crystal & symmetry & method & remark & result \\
\hline
rock-salt barium sulphide & Fm-3m, no. 225 & r2SCAN+rVV10 & - & unit-cell volume 261.2 Å³; number of atoms in the cell 8; volume per atom 32.65 Å³ \\
rhombohedral CoGa2Se3 & R-3m, no. 166 & r2SCAN+rVV10 & - & unit-cell volume (hexagonal axes) 827.3 Å³; number of formula units Z 6; volume per atom 22.98 Å³ \\
cubic LuIn3 & Pm-3m, no. 221 & PET-MAD-S 1.6 (machine-learned potential) & - & unit-cell volume 93.79 Å³; number of atoms in the cell 4 \\
tetragonal UIrGa5 & P4/mmm, no. 123 & PBEsol & - & unit-cell volume 122.9 Å³; number of atoms in the cell 7; volume per atom 17.56 Å³ \\
monoclinic SbAlO3 & Cm, no. 8 & MACE-MPA-0 (machine-learned potential) & - & unit-cell volume 127.2 Å³; number of formula units Z 2 \\
cubic Rb2LiBiCl6 & Fm-3m, no. 225 & PBEsol & - & unit-cell volume 1122 Å³; number of atoms in the cell 40 \\
tetragonal UGeTe & I4/mmm, no. 139 & MACE-MPA-0 (machine-learned potential) & - & unit-cell volume 296.8 Å³; number of atoms in the cell 12; volume per atom 24.73 Å³ \\
tetragonal Mn3SiC & I4/mcm, no. 140 & r²SCAN & doubtful & unit-cell volume 225.0 Å³; number of atoms in the cell 20; volume per atom 11.25 Å³ \\
monoclinic InTeI & P21/c, no. 14 & r2SCAN+D3(BJ) & - & unit-cell volume 438.0 Å³; number of formula units Z 4; volume per atom 36.50 Å³ \\
trigonal CuSiTe2 & P3m1, no. 156 & r²SCAN & - & unit-cell volume 96.56 Å³; number of atoms in the cell 4 \\
CaAgGe & P63/mmc & r²SCAN & - & unit-cell volume (Z = 2) 130.8 Å³ \\
tetragonal lead titanium oxide & P4mm, no. 99 & PBEsol & - & unit-cell volume (Z = 1) 62.92 Å³ \\
rhombohedral In4BNP4 & R3m, no. 160 & HISS & - & unit-cell volume (hexagonal axes) 607.0 Å³; number of formula units Z 3; volume per atom 20.23 Å³ \\
trigonal RbTmSnBr6 & P312, no. 149 & r2SCAN+rVV10 & - & unit-cell volume 338.6 Å³; number of atoms in the cell 9 \\
K4PbO4 & P-1 & PBEsol & - & unit-cell volume (Z = 2) 373.0 Å³; volume per atom 20.72 Å³ \\
triclinic OsPt3Sb3As3Te2 & P1, no. 1 & r2SCAN+rVV10 & - & unit-cell volume 250.1 Å³; number of formula units Z 1 \\
Li2AgSn & F-43m & PBE & - & unit-cell volume 284.3 Å³; number of atoms in the cell 16 \\
monoclinic SnGe2Se3 & C2/m, no. 12 & MACE-MPA-0 (machine-learned potential) & - & unit-cell volume 581.2 Å³; number of atoms in the cell 24; volume per atom 24.22 Å³ \\
trigonal SrZnCdF6 & P312, no. 149 & WC & - & unit-cell volume (9 atoms) 138.6 Å³ \\
monoclinic ordered Ba0.5Sr0.5Sb2O6 & P2/m, no. 10 & PBEsol & - & unit-cell volume (18 atoms) 272.3 Å³ \\
hexagonal ScZr & P-6m2, no. 187 & r²SCAN & - & unit-cell volume 47.92 Å³; number of formula units Z 1; volume per atom 23.96 Å³ \\
HgSnAs2 & I-42d & r2SCAN+rVV10 & - & unit-cell volume (Z = 4) 449.6 Å³; volume per atom 28.10 Å³ \\
rhombohedral Sc3Zr2N4 & R-3m, no. 166 & r²SCAN & - & unit-cell volume (hexagonal axes, 27 atoms) 355.9 Å³ \\
orthorhombic Co2CuAl & Fmmm, no. 69 & MACE-MPA-0 (machine-learned potential) & - & unit-cell volume (16 atoms) 185.7 Å³; volume per atom 11.61 Å³ \\